DFT results

Calculations on monoclinic WRu$_2$O$_7$ (P2$_1$/c, #14) with r2SCAN+rVV10 yield a unit cell volume of 889.6 Å³, a number of formula units Z of 8 and a volume per atom of 11.12 Å³.
Calculations on BiZnSr2As (P2_1/m, #11) with r2SCAN+rVV10 yield a unit cell volume of 315.1 Å³ and a number of atoms in the cell of 10.
Calculations on trigonal Ir$_2$SrAs$_2$ (P3$_2$21, #154) with DFT-r2SCAN yield a volume of the unit cell of 310.7 Å³ and a number of formula units Z of 3.
With DFT-HSE06, we obtain for CaSc2O4 (Fd-3m) a cell volume (Z = 8) of 744.2 Å³.